Simulation summary

GaIn3Zr5 in P63/mcm (temperature: 2210, phases: both) was studied in DFT (r2SCAN), where its AIMD heat of fusion evaluated at 2210 K equals 295.2 kJ/mol, its (V_liq − V_cryst)/V_cryst at T = 2210 K from ab initio MD equals 6.5 %, its ρ_melt at T = 2210 K from ab initio MD equals 6.39 g/cm^3, its average diffusion constant of atoms in the liquid at T = 2210 K by ab initio MD equals 3.4 10⁻⁵ cm²/s, its electronic density of states at the Fermi level of the liquid at 2210 K from ab initio molecular dynamics equals 0.93 per eV and atom and its crystal volume V at T = 2210 K from ab initio MD equals 23.60 Å3/atom.